Computed values

formula	symmetry	method	result
Ga₄CN₂O	I4̄2m, #121	r2SCAN	unit cell volume (16 atoms) 188.0 Å³; volume per atom 11.75 Å³
NbV2Si	Ama2	PBEsol	unit cell volume 221.5 Å³; number of atoms in the cell 16; volume per atom 13.84 Å³
Ga₂Ta₂Fe	P4/mbm, #127	PET-OMat-S (machine-learned potential)	unit cell volume (Z = 2) 153.7 Å³; volume per atom 15.37 Å³
cubic SnNi₂U	-	PET-OMat-S (machine-learned potential)	unit cell volume 270.2 Å³; number of formula units Z 4; volume per atom 16.89 Å³
ZnSr₃Si₂	P2₁/c, #14	r2SCAN	unit cell volume 790.6 Å³; number of formula units Z 4; volume per atom 32.94 Å³
NaBrF₆	R3̄m, #166	HSE06	unit cell volume (hexagonal axes, Z = 3) 337.2 Å³
D022 Al₃Ti	I4/mmm, #139	MS0	unit cell volume (8 atoms) 126.5 Å³
CaLiSb	P6̄2m, #189	r2SCAN	unit cell volume 226.0 Å³; number of formula units Z 3
Mn6CoOs2	C2/m	r2SCAN	unit cell volume (18 atoms) 238.1 Å³
hcp Cd	P6₃/mmc, #194	N12	unit cell volume 43.11 Å³; number of atoms in the cell 2
AgNi₂Ge	Fm3̄m, #225	RPBE	unit cell volume 220.2 Å³; number of atoms in the cell 16
Ni₄MnY	F4̄3m, #216	r2SCAN	unit cell volume 326.6 Å³; number of formula units Z 4
NbSiO₄	P1, #1	r²SCAN+rVV10	unit cell volume (Z = 12) 969.8 Å³
Zr2Nb2Ta4SiGe3	I4mm	PBEsol	unit cell volume 418.2 Å³; number of formula units Z 2
BiKS₂	P3̄m1, #164	SCAN	unit cell volume (4 atoms) 109.2 Å³; volume per atom 27.29 Å³
BaNd2S4	Pnma	r²SCAN+rVV10	unit cell volume 748.2 Å³; number of atoms in the cell 28